{"compound": "PbSiAs2", "space_group": "I-42d", "method": "PET-OMAD-S (machine-learned potential)", "conventional cell volume [Å³]": 394.2, "number of atoms in the cell": 16}
{"compound": "CrV7Si3BO16", "space_group": "R3m", "method": "r²SCAN", "conventional cell volume (hexagonal axes, Z = 3) [Å³]": 792.1, "volume per atom [Å³]": 9.430}
{"compound": "V3Si2O8", "space_group": "P2_1/c", "method": "r²SCAN", "conventional cell volume (Z = 2) [Å³]": 283.7}
{"compound": "strontium scandium silver oxide Sr2ScAgO4", "space_group": "P4/mmm", "method": "MACE-MPA-0+D3(BJ) (machine-learned potential)", "conventional cell volume [Å³]": 136.5, "number of atoms in the cell": 8}
{"compound": "nickel sulfide Ni5S8", "space_group": "F-43m", "method": "GGA-PBEsol", "conventional cell volume [Å³]": 800.3, "number of formula units Z": 4, "volume per atom [Å³]": 15.39}
{"compound": "Al2PAs", "space_group": "R3m", "method": "PBE+D4", "conventional cell volume (hexagonal axes) [Å³]": 258.5, "number of atoms in the cell": 12, "volume per atom [Å³]": 21.55}
{"compound": "PbAs2O6", "space_group": "P-31m", "method": "GGA-PBEsol", "conventional cell volume [Å³]": 115.1, "number of formula units Z": 1}
{"compound": "titanium selenide Ti2Se", "space_group": "P6_3/mmc", "method": "PET-OMAD-S (machine-learned potential)", "conventional cell volume [Å³]": 101.2, "number of formula units Z": 2}
{"compound": "ZrNbW4 intermetallic", "space_group": "F-43m", "method": "r²SCAN", "conventional cell volume [Å³]": 430.6, "number of formula units Z": 4}
{"compound": "MgHgSn2As3P", "space_group": "P1", "method": "LDA", "conventional cell volume [Å³]": 214.0, "number of formula units Z": 1, "volume per atom [Å³]": 26.75}
{"compound": "TaTi2Ru3", "space_group": "P4/mmm", "method": "LDA", "conventional cell volume (6 atoms) [Å³]": 85.60}
{"compound": "NiSi2", "space_group": "Fm-3m", "method": "GFN1-xTB (tight binding)", "conventional cell volume (Z = 4) [Å³]": 179.7}
{"compound": "Pt2Al intermetallic", "space_group": "Pnma", "method": "r²SCAN", "conventional cell volume [Å³]": 175.2, "number of atoms in the cell": 12}
{"compound": "KAlS2", "space_group": "P-4m2", "method": "r²SCAN", "conventional cell volume [Å³]": 104.2, "number of atoms in the cell": 4, "volume per atom [Å³]": 26.04}
{"compound": "titanium tungsten niobium carbide TiW2NbC4", "space_group": "Pmm2", "method": "GGA-PBE", "conventional cell volume [Å³]": 87.08, "number of formula units Z": 1}
{"compound": "Ge2FeTaO6", "space_group": "P4/mmm", "method": "PET-OMat-S (machine-learned potential)", "conventional cell volume [Å³]": 124.3, "number of atoms in the cell": 10}